Calculated properties

Task: estimate the DFT (r2SCAN) result for Zn2Ir2Cr in I4/mmm, no. 139.
Answer: unscreened plasma frequency 3.03 eV, root-mean-square Fermi velocity 4.00 ×10⁵ m/s, interconnect figure of merit ρλ 24.2 ×10⁻¹⁶ Ω m², lowest free-carrier plasma energy 2.99 eV, maximum Drude plasma frequency 3.11 eV and figure of merit ρλ along the optimal transport axis 23.4 ×10⁻¹⁶ Ω m²

Task: estimate the DFT (r2SCAN) result for Zn5Pd3Y2 in C2/c, no. 15.
Answer: unscreened plasma frequency 2.89 eV, root-mean-square Fermi velocity 3.88 ×10⁵ m/s, interconnect figure of merit ρλ 24.5 ×10⁻¹⁶ Ω m², lowest free-carrier plasma energy 2.58 eV, maximum Drude plasma frequency 3.33 eV and figure of merit ρλ along the optimal transport axis 19.2 ×10⁻¹⁶ Ω m²

Q: What does DFT (r2SCAN) give for Ba2SrAl2Ge2 in Immm?
A: The unscreened plasma frequency is 2.11 eV, the root-mean-square Fermi velocity is 4.14 ×10⁵ m/s, the interconnect figure of merit ρλ is 46.8 ×10⁻¹⁶ Ω m², the lowest free-carrier plasma energy is 0.63 eV, the maximum Drude plasma frequency is 2.92 eV and the figure of merit ρλ along the optimal transport axis is 25.1 ×10⁻¹⁶ Ω m².

Q: What does DFT (r2SCAN) give for Sn4Ag4Sr3 in Immm, no. 71?
A: The unscreened plasma frequency is 3.94 eV, the root-mean-square Fermi velocity is 6.51 ×10⁵ m/s, the interconnect figure of merit ρλ is 21.2 ×10⁻¹⁶ Ω m², the lowest free-carrier plasma energy is 3.44 eV, the maximum Drude plasma frequency is 4.26 eV and the figure of merit ρλ along the optimal transport axis is 18.2 ×10⁻¹⁶ Ω m².

Q: What does DFT (r2SCAN) give for Al3Au6Cu in P2_1/m, no. 11?
A: The unscreened plasma frequency is 5.57 eV, the root-mean-square Fermi velocity is 9.03 ×10⁵ m/s, the interconnect figure of merit ρλ is 15.1 ×10⁻¹⁶ Ω m², the lowest free-carrier plasma energy is 4.80 eV, the maximum Drude plasma frequency is 6.42 eV and the figure of merit ρλ along the optimal transport axis is 11.4 ×10⁻¹⁶ Ω m².

Task: estimate the DFT (r2SCAN) result for ZrNiGe in P21/m.
Answer: unscreened plasma frequency 1.44 eV, root-mean-square Fermi velocity 2.09 ×10⁵ m/s, interconnect figure of merit ρλ 53.1 ×10⁻¹⁶ Ω m², lowest free-carrier plasma energy 1.03 eV, maximum Drude plasma frequency 1.94 eV and figure of merit ρλ along the optimal transport axis 31.9 ×10⁻¹⁶ Ω m²

Q: What does DFT (r2SCAN) give for RhNi2Fe in I4/mmm, no. 139?
A: The unscreened plasma frequency is 5.39 eV, the root-mean-square Fermi velocity is 5.93 ×10⁵ m/s, the interconnect figure of merit ρλ is 11.3 ×10⁻¹⁶ Ω m², the lowest free-carrier plasma energy is 5.24 eV, the maximum Drude plasma frequency is 5.66 eV and the figure of merit ρλ along the optimal transport axis is 9.63 ×10⁻¹⁶ Ω m².

Task: estimate the DFT (r2SCAN) result for In3Pt4Ba2 in Cmce, no. 64.
Answer: unscreened plasma frequency 3.20 eV, root-mean-square Fermi velocity 4.85 ×10⁵ m/s, interconnect figure of merit ρλ 25.1 ×10⁻¹⁶ Ω m², lowest free-carrier plasma energy 3.07 eV, maximum Drude plasma frequency 3.43 eV and figure of merit ρλ along the optimal transport axis 22.5 ×10⁻¹⁶ Ω m²

Q: What does DFT (r2SCAN) give for Ga4ZnAg5 in C2/m, no. 12?
A: The unscreened plasma frequency is 6.42 eV, the root-mean-square Fermi velocity is 9.85 ×10⁵ m/s, the interconnect figure of merit ρλ is 12.3 ×10⁻¹⁶ Ω m², the lowest free-carrier plasma energy is 5.89 eV, the maximum Drude plasma frequency is 7.28 eV and the figure of merit ρλ along the optimal transport axis is 9.97 ×10⁻¹⁶ Ω m².

Q: What does DFT (r2SCAN) give for SnFeSc2Si in C2/m, no. 12?
A: The unscreened plasma frequency is 1.30 eV, the root-mean-square Fermi velocity is 1.56 ×10⁵ m/s, the interconnect figure of merit ρλ is 49.1 ×10⁻¹⁶ Ω m², the lowest free-carrier plasma energy is 1.27 eV, the maximum Drude plasma frequency is 1.35 eV and the figure of merit ρλ along the optimal transport axis is 45.9 ×10⁻¹⁶ Ω m².

Task: estimate the DFT (r2SCAN) result for InPdBa in Pbcm, no. 57.
Answer: unscreened plasma frequency 2.72 eV, root-mean-square Fermi velocity 3.86 ×10⁵ m/s, interconnect figure of merit ρλ 29.5 ×10⁻¹⁶ Ω m², lowest free-carrier plasma energy 1.23 eV, maximum Drude plasma frequency 3.31 eV and figure of merit ρλ along the optimal transport axis 19.5 ×10⁻¹⁶ Ω m²

Q: What does DFT (r2SCAN) give for InAu6Sr2 in P-3m1, no. 164?
A: The unscreened plasma frequency is 4.81 eV, the root-mean-square Fermi velocity is 7.95 ×10⁵ m/s, the interconnect figure of merit ρλ is 18.3 ×10⁻¹⁶ Ω m², the lowest free-carrier plasma energy is 3.57 eV, the maximum Drude plasma frequency is 5.32 eV and the figure of merit ρλ along the optimal transport axis is 15.5 ×10⁻¹⁶ Ω m².